DFT results

| compound | space group | case | theory | remark | result |
|---|---|---|---|---|---|
| La₂CrO₆ | C2/c | temperature: 300 K | r2SCAN meta-GGA | - | median velocity of the phonons responsible for heat conduction 2.5 km/s; median phonon lifetime (heat-carrying modes) 3.9 ps |
| InGa2AlSb4 | Cm | - | r²SCAN+rVV10 | - | electron effective mass 0.04 m_0 |
| NaPb2CeTe4 | P2/m | - | r²SCAN+rVV10 | - | absolute local spin moment on Ce including SOC 1.02 μB; total spin magnetic moment with spin-orbit coupling 0.99 μB per formula unit |
| TaReSi | P-62m | - | r2SCAN meta-GGA | - | Ta 5d contribution to N(EF) in states per eV per Ta atom 1.07; Re 5d contribution to N(EF) in states per eV per Re atom 0.90; Si 3p contribution to N(EF) in states per eV per Si atom 0.093 |
| monoclinic manganese metagermanate | - | - | HSE06 hybrid DFT | - | computed minimum direct band gap 2.85 eV |
| NiCu₂ | P-3m1 | (10-10) surface plane, film thickness 10.8 Å | HSE12s | - | electronic density of states near the Fermi level (within about 0.2 eV) 0.333 states/eV per atom |
| InGa₃N₄ | P-43m | O-for-N substitution (O_N) | HSE06 hybrid DFT | - | trap level Et − Ev (1+/0) 2.13 eV; trap depth Ec − Et (1+/0) 0.02 eV |
| Fe₃Co₄Ge | P4/mmm | - | r2SCAN meta-GGA | - | largest atomic magnetic moment 3.15 μB; magnetization 1.99 T; magnitude of the spin polarisation P at the Fermi energy 28 %; FM stabilisation energy against the most favourable competing order 191 meV per magnetic atom |
| Y₄CSe | P2/m | - | r2SCAN meta-GGA | - | NN Y–C separation 2.46 Å; NN Y–Se separation 2.81 Å |
| LiTlHPO3 | C2 | - | r2SCAN meta-GGA | signs depend on the cell's orientation | SHG tensor component d23 3.53 pm/V; SHG tensor component d22 -3.52 pm/V; SHG tensor component d16 0.79 pm/V; SHG tensor component d14 -0.38 pm/V |
| beta-gallium(III) oxide | C2/m | Ag interstitial (Agᵢ) | the study of a defect (r²SCAN, against HSE06's band edges) | - | formation energy of the defect with the Fermi level at mid-gap, under growth conditions that favour it 3.77 eV; formation energy of interstitial Ag at mid-gap, referenced to elemental Ag 3.77 eV |
| Ir₂CuZn | P4mm | - | DFT-LDA | - | lowest zone-center optical phonon frequency (negative if imaginary) 116.2 cm-1 |
| TbN (terbium nitride) | Fm-3m | temperature: 600 K | r2SCAN meta-GGA | - | heat-carrier mean free path (median) 7.9 nm; median velocity of the phonons responsible for heat conduction 2.9 km/s; median phonon lifetime (heat-carrying modes) 3.1 ps |
| Zr₂PtC | Cmcm | - | DFT (PBEsol) | - | heat of formation -0.9 eV per atom |
| Li₂Tl₂NpS₄ | C2/m | - | HSE06 hybrid DFT | - | computed band gap Eg 1.9 eV |
| Ag₄CuCl₅ | R3m | - | r²SCAN+rVV10 | - | electron effective mass mn* (density of states) 0.31 m_0; conduction-band effective DOS at 300 K 4.3e+18 per cm³; energy distance from the lowest conduction band to the next 0.86 eV; effective mass (holes) 3.1 m_0; mdh* 4.4 m_0; hole effective density of states (Nv) at 300 K 2.3e+20 per cm³ |
| Ba₅SrZn₄ | P4/mmm | - | r2SCAN meta-GGA | - | shear modulus μ 12.7 GPa; Young modulus 30.8 GPa; negative ratio of transverse to axial strain 0.22; density 4.41 g/cm³; bulk modulus 18.0 GPa; AU 0.04 |
| YAg5 | F-43m | neutral Ag-on-Y antisite, 24-atom cell, Ag-rich | DFT (PBEsol) | - | formation enthalpy 1.2 eV |
| CaLaPd2In4 | Amm2 | - | r2SCAN meta-GGA | - | EFG Vzz (Ca) 2.35 ×10²¹ V/m²; asymmetry parameter η of the Ca EFG tensor 0.83; magnitude of e²qQ/h at the Ca site 2.32 MHz; highest NQR transition frequency for Ca 0.460 MHz; EFG Vzz (La) 8.14 ×10²¹ V/m²; asymmetry parameter η of the La EFG tensor 0.16 |
| Sc₃Ru₂In₃ | P-62m | - | r2SCAN meta-GGA | - | bulk resistivity times mean free path along the axis where the product is largest 15.1 ×10⁻¹⁶ Ω m² |
| CuAg₃Au₄O₈ | Pm | - | rev-vdW-DF2 | - | average distance between Ag and its 2 nearest neighbours 2.076 Å; average distance between Cu and its 2 nearest neighbours 1.841 Å |
| β-calcium tetraborate | - | temperature: 300, mass of: Ca, mass: 200.6 | Boltzmann equation in r²SCAN, with Ca's mass set to 200.6 | - | relative coherence contribution to the lattice thermal conductivity at 300 K (BTE, r2SCAN, one element's mass changed) 4.73 %; relative weight of four-phonon processes in the scattering of heat-conducting phonons at 300 K after changing the mass of one atomic species (r2SCAN Boltzmann transport) 10.0 %; phonon MFP at 50% κL accumulation at 300 K from the r2SCAN BTE with the atomic mass of one element modified 10.0 nm; κL along a at 300 K (BTE, r2SCAN, one element's mass modified) 7.00 W/m-K; phonon thermal conductivity along the b axis at T = 300 K from r²SCAN Boltzmann transport calculations with the mass of one atomic species modified 10.30 W/m-K; phonon thermal conductivity in the c direction at 300 K from the BTE with r2SCAN force constants and one element assigned a different mass 10.46 W/m-K |
| BaRh₂GeAs | I4mm | +3% biaxial (001) strain at constant perpendicular cell length | HSE06 hybrid DFT | - | computed band gap Eg 0.0 eV |
| BaAu₂ | I4₁/amd | - | r2SCAN meta-GGA | - | EFG Vzz (Ba) 4.30 ×10²¹ V/m²; asymmetry parameter η of the Ba EFG tensor 0.00; magnitude of e²qQ/h at the Ba site 24.6 MHz; highest NQR transition frequency for Ba 12.3 MHz |
| LaMgCu₂Zn | I-4m2 | - | r2SCAN meta-GGA | - | bulk modulus B0 69 GPa |
| AmS2Br2 | C2/m | - | r²SCAN+rVV10 | - | nearest-neighbour spacing d(S–S) 2.00 Å; NN Am–S separation 2.83 Å; NN Am–Br separation 2.89 Å |
| BaNi₂Al₅ | Immm | (010) surface plane, non-spin-polarized | r2SCAN meta-GGA | - | electron work function 3.5 eV |
| Sb(TeO₃)Cl | Pnma | - | r²SCAN+rVV10 | - | density 5.08 g/cm³; E_hull (compound itself excluded from the hull) -15 meV/atom; atomization energy per atom 3.79 eV per atom |
| stannite-type Cu₂CdSiTe₄ | - | - | AMSET without the carriers' screening of phonons (r²SCAN's bands fitted to HSE06's, with spin-orbit coupling) | - | thermoelectric power from AMSET for 10¹⁹ electrons/cm³ at 600 K -275 μV/K; electron POP scattering rate at 600 K (undoped crystal) 31.1 per ps; POP share of the total electron scattering rate at 600 K (pure crystal) 83 %; electrical conductivity at an electron concentration of 10¹⁹ cm⁻³ and 600 K (AMSET) 226 S/cm |
| Ba2ZnSi2O7 | C2/c | Zn vacancy, in the growth that favours it most | r²SCAN with HSE06 band edges | - | formation energy (EF = Eg/2) 2.21 eV |
| MgB2O4 | C2/c | - | derived from r²SCAN and from diffusion Monte Carlo on cohesion (with LDA's fixed nodes) | - | DMC cohesive energy density 0.699 eV/Å³ |
| Sc₆GeSb₂Se₃ | C2/m | - | r2SCAN meta-GGA | - | optical reflectivity R at 450 nm 38 %; optical reflectivity R at 550 nm 38 %; optical reflectivity R at 633 nm 38 %; optical reflectivity R at 650 nm 38 % |